PBEsol+SOC gives YTe3 [Cmcm] an unscreened plasma frequency of 5.7 eV, an rms Fermi velocity √⟨v_F²⟩ of 1.20 ×10⁶ m/s, a D(EF) including both spins of 0.25 per eV per atom, an electron–phonon coupling constant λ of 0.35, a transport electron-phonon coupling constant of 0.50 and a phonon energy at which the cumulative transport electron-phonon coupling reaches half its total of 13 meV.
DFT-r2SCAN predicts that Pr3Li4Ge4 [Immm] has an unscreened plasma frequency of 2.7 eV, an rms Fermi velocity √⟨v_F²⟩ of 0.50 ×10⁶ m/s, a D(EF) including both spins of 0.23 per eV per atom, an electron–phonon coupling constant λ of 0.27, a transport electron-phonon coupling constant of 0.27 and a phonon energy at which the cumulative transport electron-phonon coupling reaches half its total of 15 meV.
DFT-r2SCAN predicts that PdHfAs [P-62m] has an unscreened plasma frequency of 2.7 eV, an rms Fermi velocity √⟨v_F²⟩ of 0.31 ×10⁶ m/s, a D(EF) including both spins of 0.49 per eV per atom, an electron–phonon coupling constant λ of 0.83, a transport electron-phonon coupling constant of 0.82 and a phonon energy at which the cumulative transport electron-phonon coupling reaches half its total of 9.2 meV.
DFT-r2SCAN gives AlZr4C2S [P-6m2] an unscreened plasma frequency of 3.0 eV, an rms Fermi velocity √⟨v_F²⟩ of 0.50 ×10⁶ m/s, a D(EF) including both spins of 0.22 per eV per atom, an electron–phonon coupling constant λ of 0.21, a transport electron-phonon coupling constant of 0.23 and a phonon energy at which the cumulative transport electron-phonon coupling reaches half its total of 22 meV.
DFT-r2SCAN gives TiS [P6_3/mmc] an unscreened plasma frequency of 3.4 eV, an rms Fermi velocity √⟨v_F²⟩ of 0.27 ×10⁶ m/s, a ħω_ln of 21 meV, a ħω̄_2 of 26 meV, an EPC constant λ × second moment of the phonon energy ⟨ω²⟩ of 390 meV² and a λ-weighted median phonon energy of 20 meV.
DFT-r2SCAN gives orthorhombic Ni2Ge a plasma energy ħω_p along a of 4.2 eV, a ħω_p,b of 4.3 eV and an ωp (E ∥ c) of 4.0 eV.
DFT-r2SCAN predicts that NbTiC2 [P4/mmm] has an unscreened plasma frequency of 6.1 eV, an rms Fermi velocity √⟨v_F²⟩ of 0.71 ×10⁶ m/s, a D(EF) including both spins of 0.30 per eV per atom, an electron–phonon coupling constant λ of 0.57, a transport electron-phonon coupling constant of 0.72 and a phonon energy at which the cumulative transport electron-phonon coupling reaches half its total of 30 meV.
DFT-r2SCAN gives IrBaGe3 [I4mm] a plasma energy ħω_p along a of 3.6 eV and an ωp (E ∥ c) of 4.4 eV.
DFT-PBEsol predicts that Ni2Pd [I4/mmm] has a majority-spin plasma energy of 5.0 eV, a N(EF) for majority spin of 0.18 per eV per atom, a λep for majority-spin carriers of 0.087, a transport e-ph coupling strength of majority-spin electrons of 0.075, an ωp for minority-spin electrons of 4.4 eV and a minority-spin density of states at the Fermi level of 1.64 per eV per atom.
DFT-r2SCAN gives Sc8As4S3 [C2/m] an unscreened plasma frequency of 2.9 eV, an rms Fermi velocity √⟨v_F²⟩ of 0.37 ×10⁶ m/s, a ħω_ln of 22 meV, a ħω̄_2 of 25 meV, an EPC constant λ × second moment of the phonon energy ⟨ω²⟩ of 190 meV² and a λ-weighted median phonon energy of 22 meV.
DFT-r2SCAN predicts that SrPd2Si2 [I4/mmm] has an unscreened plasma frequency of 5.4 eV, an rms Fermi velocity √⟨v_F²⟩ of 0.62 ×10⁶ m/s, a D(EF) including both spins of 0.54 per eV per atom, an electron–phonon coupling constant λ of 0.57, a transport electron-phonon coupling constant of 0.61 and a phonon energy at which the cumulative transport electron-phonon coupling reaches half its total of 12 meV.
DFT-r2SCAN predicts that BaPtSb [P-6m2] has an unscreened plasma frequency of 4.3 eV, an rms Fermi velocity √⟨v_F²⟩ of 0.61 ×10⁶ m/s, a D(EF) including both spins of 0.57 per eV per atom, an electron–phonon coupling constant λ of 0.67, a transport electron-phonon coupling constant of 0.69 and a phonon energy at which the cumulative transport electron-phonon coupling reaches half its total of 6.3 meV.
DFT-r2SCAN gives In6Y5La [Immm] an unscreened plasma frequency of 3.3 eV, an rms Fermi velocity √⟨v_F²⟩ of 0.50 ×10⁶ m/s, a D(EF) including both spins of 0.46 per eV per atom, an electron–phonon coupling constant λ of 0.28, a transport electron-phonon coupling constant of 0.38 and a phonon energy at which the cumulative transport electron-phonon coupling reaches half its total of 8.1 meV.